First-principles data

| formula | symmetry | case | theory | remark | result |
|---|---|---|---|---|---|
| BaMgAgGe2 | I-4m2, no. 119 | - | r2SCAN | - | Tc with μ* = 0.10 0.00 K; Tc with μ* = 0.16 0.00 K |
| Sr2BiV3O11 | P-1, no. 2 | conduction electrons | HSE06 + SOC | The electrons are so heavy that they may hop rather than move in bands, which the calculation assumes | S (300 K, doping 1e+18 cm⁻³) -729 μV K⁻¹; S (300 K, doping 1e+19 cm⁻³) -530 μV K⁻¹; S (300 K, doping 1e+20 cm⁻³) -332 μV K⁻¹; S (300 K, doping 1e+21 cm⁻³) -137 μV K⁻¹ |
| AuSnSe2 | R-3m, no. 166 | - | r2SCAN | - | mean atoms-in-molecules (AIM) charge on Au 0.12 e; mean atoms-in-molecules (AIM) charge on Sn 1.02 e; mean atoms-in-molecules (AIM) charge on Se -0.57 e |
| La2Zn2O5 | Pnma, no. 62 | La-site vacancy (V_La), at the allowed chemical potentials that minimize its formation energy | r²SCAN with HSE06 band edges | further charges may be stable | formation energy (charge -3, Fermi level at VBM) 3.93 eV |
| SmMn2Ge2 | I4/mmm, no. 139 | - | r2SCAN | - | mean atoms-in-molecules (AIM) charge on Sm 1.55 e; mean atoms-in-molecules (AIM) charge on Mn 0.42 e; mean atoms-in-molecules (AIM) charge on Ge -1.19 e |
| In3NpCl7 | Cm, no. 8 | - | r²SCAN+rVV10 shifted to the HSE06 gap | - | theoretical optical absorption onset relative to Eg 0.08 eV; absorption threshold for vertical transitions at α = 10 μm⁻¹ 2.16 eV; α_dir(589 nm) 6.0 per μm; theoretical maximum power conversion efficiency of a 0.5 μm thick solar cell from direct absorption 27.3 % |
| InVSbO6 | C2/c | - | r²SCAN+U and HSE06 | - | highest LO frequency of the IR-active modes 777 cm-1 |
| LaPtAl4 | Cmcm, no. 63 | - | r2SCAN | - | maximum ρλ over the transport axes 35.6 ×10⁻¹⁶ Ω m² |
| tolovkite (IrSbS) | P213 | electrons | r²SCAN + SOC | - | S (600 K, doping 1e+18 cm⁻³) -780 μV K⁻¹; S (600 K, doping 1e+19 cm⁻³) -582 μV K⁻¹; S (600 K, doping 1e+20 cm⁻³) -385 μV K⁻¹; S (600 K, doping 1e+21 cm⁻³) -198 μV K⁻¹ |
| Cs2La2TeS3 | P3m1, no. 156 | - | r²SCAN+rVV10 | - | distance to the convex hull 20 meV per atom; crystal binding energy relative to isolated atoms 4.79 eV per atom; density 4.61 g/cm³; ΔEf with SOC -2.066 eV per atom |
| FrMn(HSO4)(SO4)·2H2O | P1, no. 1 | - | r²SCAN+U | - | depth of the opposite-spin VBM below the overall VBM 1.26 eV; CBM offset between the two spin channels 0.17 eV |
| Zr2MnGa | P4/mmm, no. 123 | - | r2SCAN | - | ωp 2.89 eV; √⟨v_F²⟩ 3.26 ×10⁵ m/s; λ × ρ0 22.2 ×10⁻¹⁶ Ω m²; minimum plasma frequency 1.62 eV; Drude plasma energy (maximum over directions) 3.35 eV; product of resistivity and electron mean free path along the most favourable axis 16.9 ×10⁻¹⁶ Ω m² |
| Na2MnRh2S6 | C2/m, no. 12 | - | HSE06 | - | theoretical Eg^dir 1.53 eV |
| Ti2Ni2GaSb | I-42d | Sn on Sb's site | r²SCAN with HSE06 band edges | - | acceptor ionization energy (-1/0) 0.04 eV; (-1/0) level's depth below the conduction band minimum 0.67 eV |
| hexagonal boron nitride | P63/mmc, no. 194 | Al_i diffusion, 1+ charge state | r2SCAN | - | migration energy in the (0 0 1) plane 0.17 eV |
| Ba4ZrO6 | R-3c, no. 167 | hole transport | HSE06 + SOC | - | S (600 K, doping 1e+18 cm⁻³) 671 μV K⁻¹; S (600 K, doping 1e+19 cm⁻³) 474 μV K⁻¹; S (600 K, doping 1e+20 cm⁻³) 282 μV K⁻¹; S (600 K, doping 1e+21 cm⁻³) 125 μV K⁻¹ |